Computed values

La3Pd4As4 (space group Immm, orthorhombic) was studied in r2SCAN, where its single-crystal elastic constant C44 equals 54.6 GPa, its single-crystal elastic constant C55 equals 38.1 GPa and its single-crystal elastic constant C66 equals 40.2 GPa.
Within rev-vdW-DF2, Sn2TiS3Te3 (space group P3m1, trigonal) (remark: doubtful: two programs disagree under rev-vdW-DF2) is found to have a mean atomic volume of 25.7 Å^3/atom.